First-principles data

Task: estimate the r2SCAN with HSE06 band edges result for the Se vacancy in Cu2ZnSiSe2S2 (C2, No. 5).
Answer: E_ZPL (hole capture, initial charge -1) 1.16 eV, Franck-Condon shift dFC for capture of a hole by a center of charge -1 0.19 eV, mean phonon energy of the q → q + 1 hole-capture transition with q = -1 29 meV, classical barrier ΔEb for non-radiative hole capture in the -1 charge state 1.24 eV, vertical emission energy for radiative hole capture by the -1 state 0.97 eV and FWHM at 300 K of the luminescence from hole capture by a centre of charge -1 0.24 eV

Q: What does r2SCAN with HSE06 band edges give for a N-on-Si antisite in orthorhombic magnesium silicon nitride?
A: The E_ZPL (hole capture, initial charge -1) is 2.86 eV, the Franck-Condon shift dFC for capture of a hole by a center of charge -1 is 1.01 eV, the mean phonon energy of the q → q + 1 hole-capture transition with q = -1 is 67 meV, the Huang–Rhys factor (lower bound) for hole capture in the -1 charge state is 14.9, the classical barrier ΔEb for non-radiative hole capture in the -1 charge state is 0.85 eV and the vertical emission energy for radiative hole capture by the -1 state is 1.85 eV.

Q: What does r2SCAN with HSE06 band edges give for O-site N in sodium zinc phosphate (NaZnPO4) (P2_1/c, No. 14) (site 4e at 0.31 0.64 0.09)?
A: The E_ZPL (hole capture, initial charge -1) is 2.97 eV, the Franck-Condon shift dFC for capture of a hole by a center of charge -1 is 1.21 eV, the mean phonon energy of the q → q + 1 hole-capture transition with q = -1 is 74 meV, the Huang–Rhys factor (lower bound) for hole capture in the -1 charge state is 16.4 and the vertical emission energy for radiative hole capture by the -1 state is 1.76 eV.

Task: estimate the r2SCAN with HSE06 band edges result for Cu-site vanadium in SrCuSF (P4/nmm, No. 129) (remark: further charges may be stable).
Answer: E_ZPL (hole capture, initial charge 0) 1.80 eV, Franck-Condon shift dFC for capture of a hole by a center of charge 0 0.46 eV, mean phonon energy of the q → q + 1 hole-capture transition with q = 0 25 meV, Huang–Rhys factor (lower bound) for hole capture in the 0 charge state 18.3, classical barrier ΔEb for non-radiative hole capture in the 0 charge state 0.99 eV and vertical emission energy for radiative hole capture by the 0 state 1.35 eV

Q: What does hybrid DFT (HSE06) give for the In vacancy in calcium ferrite-type strontium indate (site 4c at 0.07 0.25 0.39)?
A: The ZPL energy for electron capture by the -2 charge state is 1.61 eV, the lattice relaxation energy for electron capture by the -2 charge state is 1.09 eV, the average phonon energy for electron capture in charge state -2 is 47 meV, the lower bound on the HR factor for electron capture at charge -2 is 23.3 and the classical energy barrier to non-radiative electron capture by the defect in charge state -2 is 0.06 eV.

Task: estimate the r2SCAN with HSE06 band edges result for Te-site Tm in Zn2MoO4(TeO3) (P2_1, No. 4).
Answer: ZPL energy for electron capture by the 0 charge state 2.63 eV, lattice relaxation energy for electron capture by the 0 charge state 0.94 eV, average phonon energy for electron capture in charge state 0 49 meV, lower bound on the HR factor for electron capture at charge 0 19.1, classical energy barrier to non-radiative electron capture by the defect in charge state 0 0.76 eV and PL band maximum ħω_max for radiative capture of a CBM electron in charge state 0 1.69 eV

Task: estimate the r2SCAN with HSE06 band edges result for Mg-site Co in SrMgSbF (P4/nmm, No. 129) (remark: further charges may be stable).
Answer: E_ZPL (hole capture, initial charge -1) 0.95 eV, Franck-Condon shift dFC for capture of a hole by a center of charge -1 0.36 eV, mean phonon energy of the q → q + 1 hole-capture transition with q = -1 20 meV, Huang–Rhys factor (lower bound) for hole capture in the -1 charge state 17.5 and vertical emission energy for radiative hole capture by the -1 state 0.59 eV

Q: What does r2SCAN+rVV10 with HSE06 band edges give for F vacancy in C32H22F10N2O6 (P-1) (site 2i at 0.4 0.01 0.69)?
A: The E_ZPL (hole capture, initial charge -1) is 2.01 eV, the Franck-Condon shift dFC for capture of a hole by a center of charge -1 is 0.49 eV, the mean phonon energy of the q → q + 1 hole-capture transition with q = -1 is 127 meV, the classical barrier ΔEb for non-radiative hole capture in the -1 charge state is 1.18 eV, the vertical emission energy for radiative hole capture by the -1 state is 1.52 eV and the FWHM at 300 K of the luminescence from hole capture by a centre of charge -1 is 0.59 eV.